Computed values

Experimentally, TiAl3 (I4/mmm) has a resistivity of 20 μΩ cm (film, approximate value). D022 titanium trialuminide in I4/mmm, No. 139 (+0.8% axial strain in the [001] direction) was studied in DFT (PBEsol), where its electrical resistivity at 300 K equals 9.8 micro-ohm cm. Within DFT (PBEsol), RuIrCuAg in P4mm, No. 99 is found to have an electrical resistivity at 300 K of 8.0 micro-ohm cm.